First-principles data

compound, symmetry, functional, remark, ΔH_mix relative to InGa2AlP4 (P-42m) and InGa2AlAs4 (P-42m) [meV atom⁻¹]
InGa2AlAs2P2, P2, HSE12, doubtful: it includes the strain energy of another functional's geometry, 7.359